{"formula": "CoMn3O7", "sg": "R-3, no. 148", "xc": "PBE+U", "remark": "another spin order may be lower", "total magnetic moment [μB per formula unit]": 6.00}
{"formula": "Mn4Ir2AlB2", "sg": "Cmmm, no. 65", "xc": "DFT-r2SCAN", "total magnetic moment [μB per formula unit]": 0.00}
{"formula": "RhTe", "sg": "R-3m, no. 166", "xc": "r2SCAN+rVV10", "total magnetic moment [μB per formula unit]": 0.00}
{"formula": "corundum-type V2O3", "sg": "R-3c, no. 167", "xc": "WC", "remark": "other calculations of this phase find no net moment", "total magnetic moment [μB per formula unit]": 2.27}
{"formula": "EuBr3", "sg": "Cmcm, no. 63", "xc": "HSE06+D3(BJ)", "total magnetic moment [μB per formula unit]": 6.0}
{"formula": "K2RuI6", "sg": "Fm-3m, no. 225", "xc": "DFT-PBEsol", "remark": "doubtful: the smearing may have much effect on the result; another spin order may be lower", "total magnetic moment [μB per formula unit]": 1.94}
{"formula": "Cs2PbGeBr6", "sg": "P4mm, no. 99", "xc": "r2SCAN+rVV10", "total magnetic moment [μB per formula unit]": 0.00}
{"formula": "HoAgS2", "sg": "R-3m, no. 166", "xc": "r2SCAN+rVV10", "remark": "4f moments left out", "total magnetic moment [μB per formula unit]": 0.00}